Computed values

## Ca2LaAg2 (P4/mbm)
r²SCAN results
⟨V_Bader⟩(Ca): 16.8 Å^3
⟨V_Bader⟩(La): 37.3 Å^3
⟨V_Bader⟩(Ag): 38.1 Å^3

## orthorhombic AgTaS3 (silver tantalum sulfide) (Cmcm, orthorhombic)
r²SCAN results
⟨V_Bader⟩(Ag): 20.4 Å^3
⟨V_Bader⟩(Ta): 11.7 Å^3
⟨V_Bader⟩(S): 20.3 Å^3

## triclinic RbAg2TaBr8 (rubidium silver tantalum bromide) (P-1, triclinic)
r2SCAN+rVV10 results
⟨V_Bader⟩(Rb): 29.9 Å^3
⟨V_Bader⟩(Ag): 22.3 Å^3
⟨V_Bader⟩(Ta): 12.2 Å^3
⟨V_Bader⟩(Br): 36.3 Å^3

## rhombohedral CsK2Al3F12 (cesium potassium aluminum fluoride) (R-3m, rhombohedral)
r²SCAN results
⟨V_Bader⟩(Cs): 29.7 Å^3
⟨V_Bader⟩(K): 23.5 Å^3
⟨V_Bader⟩(Al): 3.1 Å^3
⟨V_Bader⟩(F): 15.0 Å^3

## monoclinic In6I5Cl (C2/m, monoclinic)
r2SCAN+rVV10 results
⟨V_Bader⟩(In): 30.1 Å^3
⟨V_Bader⟩(I): 46.4 Å^3
⟨V_Bader⟩(Cl): 29.8 Å^3

## monoclinic AgCu4P3O12 (C2/c, monoclinic)
r2SCAN+U results
⟨V_Bader⟩(Ag): 18.1 Å^3
⟨V_Bader⟩(Cu): 10.3 Å^3
⟨V_Bader⟩(P): 2.8 Å^3
⟨V_Bader⟩(O): 13.2 Å^3

## orthorhombic Y6Mg5Al intermetallic (Cmmm, orthorhombic)
r²SCAN results
⟨V_Bader⟩(Y): 22.4 Å^3
⟨V_Bader⟩(Mg): 29.1 Å^3
⟨V_Bader⟩(Al): 42.4 Å^3

## triclinic Fe(C4H4N8)(SCN)2·2H2O (P-1, triclinic)
r2SCAN+rVV10 results
⟨V_Bader⟩(Fe): 7.9 Å^3
⟨V_Bader⟩(C): 9.5 Å^3
⟨V_Bader⟩(O): 16.3 Å^3
⟨V_Bader⟩(N): 12.7 Å^3
⟨V_Bader⟩(H): 3.5 Å^3
⟨V_Bader⟩(S): 29.4 Å^3

## monoclinic RbCO2N5 (Cc, monoclinic)
r²SCAN results
⟨V_Bader⟩(Rb): 27.4 Å^3
⟨V_Bader⟩(C): 6.0 Å^3
⟨V_Bader⟩(O): 16.3 Å^3
⟨V_Bader⟩(N): 13.1 Å^3

## cubic Ti2MnPt intermetallic (Fm-3m, cubic)
r²SCAN results
⟨V_Bader⟩(Ti): 10.1 Å^3
⟨V_Bader⟩(Mn): 15.5 Å^3
⟨V_Bader⟩(Pt): 24.7 Å^3

## tetragonal Sc2V3Si4 (scandium vanadium silicide) (P41212, tetragonal)
r²SCAN results
⟨V_Bader⟩(Sc): 10.6 Å^3
⟨V_Bader⟩(V): 11.3 Å^3
⟨V_Bader⟩(Si): 19.6 Å^3

## trigonal ScAl2F9 (scandium aluminum fluoride) (P-3m1, trigonal)
r²SCAN results
⟨V_Bader⟩(Sc): 8.0 Å^3
⟨V_Bader⟩(Al): 3.0 Å^3
⟨V_Bader⟩(F): 14.9 Å^3

## CrNiB (C2/m)
r²SCAN results
⟨V_Bader⟩(Cr): 9.2 Å^3
⟨V_Bader⟩(Ni): 10.8 Å^3
⟨V_Bader⟩(B): 8.0 Å^3

## orthorhombic CuAg14Ge (copper silver germanide) (Amm2, orthorhombic)
r²SCAN results
⟨V_Bader⟩(Cu): 13.8 Å^3
⟨V_Bader⟩(Ag): 17.1 Å^3
⟨V_Bader⟩(Ge): 17.6 Å^3

## NaNbO3 (Pm-3m)
r²SCAN results
⟨V_Bader⟩(Na): 8.9 Å^3
⟨V_Bader⟩(Nb): 8.7 Å^3
⟨V_Bader⟩(O): 14.6 Å^3

## orthorhombic YZr2Ga intermetallic (Cmcm, orthorhombic)
r²SCAN results
⟨V_Bader⟩(Y): 18.4 Å^3
⟨V_Bader⟩(Zr): 21.5 Å^3
⟨V_Bader⟩(Ga): 33.2 Å^3

## trigonal SrZnPdF6 (strontium zinc palladium fluoride) (P312, trigonal)
r²SCAN results
⟨V_Bader⟩(Sr): 17.8 Å^3
⟨V_Bader⟩(Zn): 8.5 Å^3
⟨V_Bader⟩(Pd): 15.2 Å^3
⟨V_Bader⟩(F): 15.6 Å^3

## cubic Mg2Cu6Ga5 intermetallic (Pm-3, cubic)
r²SCAN results
⟨V_Bader⟩(Mg): 6.1 Å^3
⟨V_Bader⟩(Cu): 14.7 Å^3
⟨V_Bader⟩(Ga): 16.6 Å^3

## orthorhombic AgTlTeO3 (Iba2, orthorhombic)
r2SCAN+rVV10 results
⟨V_Bader⟩(Tl): 25.0 Å^3
⟨V_Bader⟩(Ag): 18.4 Å^3
⟨V_Bader⟩(Te): 19.4 Å^3
⟨V_Bader⟩(O): 13.8 Å^3

## C10H9BrN4OS (P-1)
r2SCAN+rVV10 results
⟨V_Bader⟩(C): 9.3 Å^3
⟨V_Bader⟩(H): 5.4 Å^3
⟨V_Bader⟩(O): 17.6 Å^3
⟨V_Bader⟩(N): 12.7 Å^3
⟨V_Bader⟩(S): 32.1 Å^3
⟨V_Bader⟩(Br): 35.9 Å^3

## TiSe2 (P63mc)
r2SCAN+rVV10 results
⟨V_Bader⟩(Ti): 9.5 Å^3
⟨V_Bader⟩(Se): 28.9 Å^3

## tetragonal Fe2CoRh9 intermetallic (P4/mmm, tetragonal)
r²SCAN results
⟨V_Bader⟩(Fe): 9.9 Å^3
⟨V_Bader⟩(Co): 10.1 Å^3
⟨V_Bader⟩(Rh): 14.6 Å^3

## hexagonal Ti6NiTe2 (titanium nickel telluride) (P-62m, hexagonal)
r²SCAN results
⟨V_Bader⟩(Ti): 12.8 Å^3
⟨V_Bader⟩(Ni): 21.3 Å^3
⟨V_Bader⟩(Te): 29.0 Å^3

## tetragonal Y2Ru3Si5 (yttrium ruthenium silicide) (P4/mnc, tetragonal)
r²SCAN results
⟨V_Bader⟩(Y): 14.6 Å^3
⟨V_Bader⟩(Ru): 18.4 Å^3
⟨V_Bader⟩(Si): 15.3 Å^3